compound  space group  functional  result
Sr3FeScO6  R-3c  HSE  clamped-ion dielectric permittivity ε(∞) 3.90; index of refraction 1.98; linear birefringence 0.135; sub-bandgap reflectance 0.107; electronic part of the polarisability (α_el) 17.7 Å³ per formula unit
BaYAlTe4  #11  r2SCAN+rVV10  rate of change of the band gap with pressure -84.3 meV/GPa; calculated volume deformation potential of the band gap a_V 2.59 eV; calculated a_V (lowest direct gap) 0.70 eV; bulk modulus B 30.7 GPa
Rb3Y2AcSe6  #12  r2SCAN+rVV10  number of electrons in occupied 4p states per Rb atom 6.0; mean energy of the filled rubidium 4p states measured from the valence band edge -10.28 eV; number of electrons in occupied 4d states per Y atom 1.7; number of electrons in occupied 6d states per Ac atom 1.8; number of electrons in occupied 5f states per Ac atom 0.5; mean energy of the filled actinium 5f states measured from the valence band edge -2.27 eV
CoP4O11  P21/c  HSE  magnitude of the largest Co magnetic moment within atomic spheres 2.67 μB